Calculated properties

* YbCdSn in P-62m: SevenNet-0 (machine-learned potential) cell volume 237.6 Å³, number of formula units Z 3
* SnGeSe2 in Pmc21: r²SCAN+rVV10 cell volume 202.4 Å³, number of formula units Z 2
* SrCa3Ir2Ag2N2 in Fmmm: SevenNet-0 (machine-learned potential) cell volume (40 atoms) 841.9 Å³, volume per atom 21.05 Å³
* Ni3Fe in P63/mmc: EAM (force field) cell volume 83.39 Å³, number of formula units Z 2
* SrCa3LuYHf8Cu3Te6 in I4/mmm: PBEsol cell volume 2266 Å³, number of formula units Z 4
* Y3PdPtCd4 in Cm: PET-OMAD-S (machine-learned potential) cell volume 397.1 Å³, number of formula units Z 2
* CsN3 in R-3m: PBEsol cell volume (hexagonal axes, 12 atoms) 321.8 Å³
* Ba2Mg2SeS3 in Pmm2: PET-OMat-S (machine-learned potential) cell volume (8 atoms) 213.9 Å³
* Sr2Zn2SiN4 in P21/c: r²SCAN cell volume 502.9 Å³, number of formula units Z 4
* EuAsTe in Pnma: PBE cell volume (Z = 4) 331.3 Å³
* Sb2GaN2As in P3m1: PBEsol cell volume 111.8 Å³, number of formula units Z 1, volume per atom 18.64 Å³
* CuTe in F-43m: PBEsol cell volume (Z = 4) 193.4 Å³